DFT results

According to DFT-r2SCAN, Al4Au3La2Si2 (Cmmm) has a ΔE_f of -0.77 eV per atom.